Calculated properties

Crystal & Space group & Case & Method & Defect's acceptor level, above the valence-band top [eV] & Defect's deepest level, from the nearer band edge [eV] & Peak of the defect's emission [eV] & Defect's classical barrier to capture [eV] \\
\hline
Mg3ZnS4 & Pmn21 & Li on Zn's site & r2SCAN, against HSE06's band edges & 1.06 & 1.06 & 2.44 & 2.00 \\